Simulation summary

With r2SCAN+rVV10, we obtain for a-Si–Al–Mg–Ca–O–N (25.7 at.% Si, 6.3 at.% Al, 5.5 at.% Mg, 4.6 at.% Ca, 31.8 at.% O and 26.1 at.% N) (remark: a learned potential made the glass) a vibrational entropy at 300 K of 1.61 k_B per atom and a zero-point energy of 97.7 meV/atom. Calculations on Al1 Bi1 C2 Hf4 in P-6m2 with DFT (r2SCAN) yield an energy above hull of 50 meV/atom, a cohesive energy of 6.52 eV/atom, a states at Fermi level of 0.26 per eV per atom, an unenhanced Sommerfeld coefficient of 4.96 mJ/(mol K²), a density of 11.68 g/cm³ and a formation energy with spin-orbit coupling of -0.691 eV/atom. Calculations on Ni1 P4 Pd3 Ru4 in P-43m with PBEsol+DMFT yield an electronic heat capacity coefficient γ of 15.52 mJ/(mol K²). With DFT (PBEsol), we obtain for MgTiCu2 in Fm-3m a lowest optical phonon at the zone centre (negative if imaginary) of 119.8 cm⁻¹, a mean linear thermal expansion coefficient at 300 K of 13.54 10⁻⁶/K, a mean Grüneisen parameter at 300 K of 1.677, a heat capacity at constant pressure at 300 K of 95.88 J/(mol K) and an entropy at 298.15 K of 126.76 J/(mol K). Calculations on Ag1 Au1 Zr6 in I4/mmm with DFT (r2SCAN) yield an energy above hull of 34 meV/atom, a cohesive energy of 5.24 eV/atom, a states at Fermi level of 0.64 per eV per atom, an unenhanced Sommerfeld coefficient of 12.08 mJ/(mol K²), a density of 8.20 g/cm³ and a formation energy with spin-orbit coupling of -0.200 eV/atom. Calculations on B6 Co12 Hf1 in R-3m with DFT (r2SCAN) yield an energy above hull of 109 meV/atom, a cohesive energy of 5.46 eV/atom, a states at Fermi level of 0.62 per eV per atom, an unenhanced Sommerfeld coefficient of 27.7 mJ/(mol K²), a density of 8.75 g/cm³ and a formation energy with spin-orbit coupling of -0.181 eV/atom. With PBEsol+DMFT, we obtain for Ir1 Rh2 in Immm an electronic heat capacity coefficient γ of 8.691 mJ/(mol K²). With r2SCAN+rVV10, we obtain for Al1 As1 S1 Si1 in P3m1 a vibrational entropy (50 K) of 8.8 J/(mol K), a vibrational entropy (100 K) of 28.8 J/(mol K), a vibrational entropy (200 K) of 68.4 J/(mol K), a vibrational entropy (298 K) of 100.0 J/(mol K), a vibrational entropy (600 K) of 164.0 J/(mol K) and a vibrational entropy (1000 K) of 213.6 J/(mol K). Calculations on C3 Sb3 Ta2 Ti4 in C2/c with DFT (r2SCAN) yield an energy above hull of 62 meV/atom, a cohesive energy of 6.09 eV/atom, a states at Fermi level of 0.50 per eV per atom, an unenhanced Sommerfeld coefficient of 14.2 mJ/(mol K²), a density of 8.68 g/cm³ and a formation energy with spin-orbit coupling of -0.664 eV/atom. With DFT (r2SCAN), we obtain for L12 TiNi3 in Pm-3m a lowest optical phonon at the zone centre (negative if imaginary) of 206.1 cm⁻¹, a mean linear thermal expansion coefficient at 300 K of 9.516 10⁻⁶/K, a mean Grüneisen parameter at 300 K of 1.804, a heat capacity at constant pressure at 300 K of 93.28 J/(mol K) and an entropy at 298.15 K of 106.00 J/(mol K). In experiments on TiNi3 (P63/mmc), the heat capacity is 93.5 J/(mol K) (298 K). In experiments on TiNi3 (hexagonal, P63/mmc), the standard entropy is 25 cal/(mol K) (298 K). Calculations on C2 Cd1 O6 Rb2 in R-3m with DFT (r2SCAN) yield an isochoric heat capacity (50 K) of 62 J/(mol K), an isochoric heat capacity (100 K) of 121 J/(mol K), an isochoric heat capacity (200 K) of 165 J/(mol K), an isochoric heat capacity (298 K) of 190 J/(mol K), an isochoric heat capacity (600 K) of 234 J/(mol K) and an isochoric heat capacity (1000 K) of 256 J/(mol K). With PET-OMAD-S (machine-learned potential), we obtain for ordered Ga0.25Al0.75Sb in P-4m2 a lowest optical phonon at the zone centre (negative if imaginary) of 53.56 cm⁻¹, a mean linear thermal expansion coefficient at 300 K of 3.517 10⁻⁶/K, a mean Grüneisen parameter at 300 K of 0.383, a heat capacity at constant pressure at 300 K of 46.10 J/(mol K) and an entropy at 298.15 K of 68.80 J/(mol K). With DFT (r2SCAN), we obtain for Ca4 N1 Pt2 in I4/mmm an energy above hull of 109 meV/atom, a cohesive energy of 4.33 eV/atom, a states at Fermi level of 0.46 per eV per atom, an unenhanced Sommerfeld coefficient of 7.49 mJ/(mol K²), a density of 5.90 g/cm³ and a formation energy with spin-orbit coupling of -0.784 eV/atom. With DFT (r2SCAN), we obtain for Yb3 Zn11 in Immm an energy above hull of 0.0 meV/atom, a cohesive energy of 1.92 eV/atom, a states at Fermi level of 0.56 per eV per atom, an unenhanced Sommerfeld coefficient of 18.3 mJ/(mol K²), a density of 8.42 g/cm³ and a formation energy with spin-orbit coupling of -0.336 eV/atom. With DFT (r2SCAN), we obtain for Ge3 La2 Ni4 Rh1 in P-4m2 an energy above hull of 77 meV/atom, a cohesive energy of 4.95 eV/atom, a states at Fermi level of 0.83 per eV per atom, an unenhanced Sommerfeld coefficient of 19.5 mJ/(mol K²) and a density of 8.16 g/cm³. With PBEsol+DMFT, we obtain for CrAl4 in Im-3m an electronic heat capacity coefficient γ of 0.320 mJ/(mol K²). Calculations on Co1 Ga1 Ti2 in P4/mmm with PBEsol+DMFT yield an electronic heat capacity coefficient γ of 15.316 mJ/(mol K²). Calculations on Ba3ZnSb2O9 in P-3m1 with DFT (r2SCAN) yield an isochoric heat capacity (50 K) of 61 J/(mol K), an isochoric heat capacity (100 K) of 158 J/(mol K), an isochoric heat capacity (200 K) of 261 J/(mol K), an isochoric heat capacity (298 K) of 309 J/(mol K), an isochoric heat capacity (600 K) of 354 J/(mol K) and an isochoric heat capacity (1000 K) of 366 J/(mol K). With PBEsol+DMFT at 600 K, paramagnetic, we obtain for monostrontium ruthenate (SrRuO3) in P6_3/mmc (double counting: following, bands: pbesol, kelvin: 600) a paramagnet's gap by DMFT of 0.0 eV, a mass enhancement by DMFT of 1.84, an electronic heat capacity coefficient γ by DMFT, per formula unit of 21.0 mJ/(mol K²), a paramagnet's largest lasting local moment along one axis by DMFT of 0.70 μB and a largest instantaneous local moment along one axis by DMFT of 1.65 μB. In experiments on SrRuO3 (Pnma), the band gap is 0 eV (a metal, no gap) and the Sommerfeld coefficient is 33 mJ/(mol K²). Calculations on C1 F3 Sc3 in R-3 with r2SCAN+rVV10 yield an energy above hull of 40 meV/atom, a cohesive energy of 6.01 eV/atom, a states at Fermi level of 0.48 per eV per atom, an unenhanced Sommerfeld coefficient of 7.98 mJ/(mol K²) and a density of 3.71 g/cm³. With r2SCAN, harmonic, we obtain for B2 Hf1 Ta1 W1 in P4/mbm a ratio of the lowest phonon gap's upper edge to its lower by r2SCAN (1 if there is no gap) of 2.22, a zero-point energy by r2SCAN of 58.6 meV per atom and a vibrational entropy at 298 K by r2SCAN of 110.5 J/(mol K). With PET-OMAD-S (machine-learned potential), we obtain for Sc2RuCo in P4/mmm a lowest optical phonon at the zone centre (negative if imaginary) of 142.6 cm⁻¹, a mean linear thermal expansion coefficient at 300 K of 9.196 10⁻⁶/K, a thermal expansion coefficient across the c axis at 300 K of 8.932 10⁻⁶/K, a thermal expansion coefficient along the c axis at 300 K of 9.726 10⁻⁶/K, a mean Grüneisen parameter at 300 K of 1.428 and a heat capacity at constant pressure at 300 K of 93.96 J/(mol K). Calculations on Mo1 N6 Zr3 in Cmc2_1 with PET-MAD, harmonic, at constant volume, on a structure that the potential relaxed and DFT didn't yield a harmonic heat capacity at 298 K by a learned potential of 180 J/(mol K). Calculations on VRe in Pm-3m with PBEsol+DMFT yield an electronic heat capacity coefficient γ of 2.916 mJ/(mol K²). With PBEsol+DMFT, we obtain for LuNi3Si2 in P6/mmm an electronic heat capacity coefficient γ of 9.366 mJ/(mol K²). With DFT (r2SCAN), we obtain for Sr2(CN2)F2 in P-3m1 an isochoric heat capacity (50 K) of 27.3 J/(mol K), an isochoric heat capacity (100 K) of 74.2 J/(mol K), an isochoric heat capacity (200 K) of 120.4 J/(mol K), an isochoric heat capacity (298 K) of 137.2 J/(mol K), an isochoric heat capacity (600 K) of 156.8 J/(mol K) and an isochoric heat capacity (1000 K) of 165.9 J/(mol K). Calculations on LiPuBe2H8 in P-3 with DFT (r2SCAN) yield an energy above hull of 10 meV/atom, a cohesive energy of 2.92 eV/atom, a states at Fermi level of 0.05 per eV per atom, an unenhanced Sommerfeld coefficient of 1.3 mJ/(mol K²), a density of 4.21 g/cm³ and a formation energy with spin-orbit coupling of -0.311 eV/atom. Calculations on Pd3 S1 in Cmcm with DFT (r2SCAN) yield a vibrational entropy (50 K) of 18.4 J/(mol K), a vibrational entropy (100 K) of 52.4 J/(mol K), a vibrational entropy (200 K) of 105.6 J/(mol K), a vibrational entropy (298 K) of 141.6 J/(mol K), a vibrational entropy (600 K) of 208.8 J/(mol K) and a vibrational entropy (1000 K) of 259.2 J/(mol K). Calculations on Lu3C2H in Immm with DFT (r2SCAN) yield an energy above hull of 0.0 meV/atom, a cohesive energy of 5.72 eV/atom, a states at Fermi level of 0.03 per eV per atom, an unenhanced Sommerfeld coefficient of 0.42 mJ/(mol K²) and a density of 10.23 g/cm³. With DFT (r2SCAN), we obtain for Rh3 Si1 Y2 in R-3m an energy above hull of 23 meV/atom, a cohesive energy of 5.87 eV/atom, a states at Fermi level of 0.49 per eV per atom, an unenhanced Sommerfeld coefficient of 6.96 mJ/(mol K²) and a density of 8.28 g/cm³. Calculations on Er1 Sn6 V6 in P6/mmm with DFT (r2SCAN) (remark: 4f levels left out) yield an energy above hull of 0.0 meV/atom, a states at Fermi level of 0.30 per eV per atom, an unenhanced Sommerfeld coefficient of 9.2 mJ/(mol K²), a density of 8.26 g/cm³ and a formation energy with spin-orbit coupling of -0.256 eV/atom. With DFT (r2SCAN), we obtain for Ni1 Sn1 Zn1 in P4/nmm an energy above hull of 62 meV/atom, a cohesive energy of 3.26 eV/atom, a states at Fermi level of 0.49 per eV per atom, an unenhanced Sommerfeld coefficient of 3.51 mJ/(mol K²), a density of 8.22 g/cm³ and a formation energy with spin-orbit coupling of -0.133 eV/atom.